Zn2Au (space group I4/mmm, no. 139); DFT (r2SCAN); interband ε2 (0.5 eV) 30; interband ε2 (0.75 eV) 39; interband ε2 (1 eV) 39; interband ε2 (1.25 eV) 43; interband ε2 (1.5 eV) 19; interband ε2 (2 eV) 8.4
In2Te2Se (space group Cc, no. 9), point defect N_Se; hybrid DFT (HSE06); transition level above valence band (+2/+1) 0.32 eV; transition level below conduction band (+2/+1) 1.36 eV; transition level above valence band (+1/0) 0.62 eV; transition level below conduction band (+1/0) 1.06 eV; transition level above valence band (0/-1) 0.75 eV; transition level below conduction band (0/-1) 0.93 eV
LaY2Pd4Ga2 (space group C2/m); DFT (r2SCAN); formation energy -0.88 eV per atom
Al6Fe6Nb (space group Immm, no. 71); DFT (r2SCAN); mean Bader charge (Nb) 0.70 e; mean Bader charge (Fe) -1.35 e; mean Bader charge (Al) 1.23 e
TlBa4InTa2O12 (space group P4/m); hybrid DFT (HSE06); calculated band gap with spin-orbit coupling 3.85 eV
Bi₂O₂Se (space group #139), Al atom occupying a Bi lattice site, 1 out of 10; r2SCAN+rVV10; calculated widest gap near the Fermi level 1.061 eV; calculated gap between filled and empty levels 1.061 eV
Ti4In3 (space group P63/m); DFT (r2SCAN); states at the Fermi level per eV per atom of its element (Ti 3d) 0.64; states at the Fermi level per eV per atom of its element (In 5s) 0.010; states at the Fermi level per eV per atom of its element (In 5p) 0.13
hexagonal Mn2P; DFT (r2SCAN); density 6.27 g/cm³; energy above competing phases 13 meV/atom; cohesive energy 3.82 eV/atom; states at Fermi level 0.48 per eV per atom [experiment: density 6.32 g/cm³ (Fe2P type)]
TaCu2AgS4 (space group P-42m, no. 111); DFT (r2SCAN); largest Pockels coefficient 0.44 pm/V; largest n3r 5.69 pm/V; largest n3r over the permittivity along the field 1.08 pm/V
SnIn2Pt3Y3 (space group Amm2, no. 38); DFT (r2SCAN); reflectance (450 nm) 49 %; reflectance (550 nm) 49 %; reflectance (633 nm) 50 %; reflectance (650 nm) 50 %
RuLaC2 (space group Amm2, no. 38); PET-OMAD-S (machine-learned potential); bulk modulus 148 GPa
double perovskite MnCoLa2O6 (space group P2_1/c, no. 14); r2SCAN+U; effective density of valence states at 300 K 4.9e+19 per cm³; distance to the next valence band of its spin 0.00 eV; distance to the valence top of the other spin 0.10 eV